Calculated properties

crystal; space group; theory; result
cubic Cl2Sr; -; GGA-PBEsol; volume of the conventional unit cell (Z = 4) 330.9 Å³
Mg2Zn8Se2Te5S3; Pm; GGA-PBEsol; "volume of the unit cell 494.8 Å³; number of formula units Z 1; volume per atom 24.74 Å³"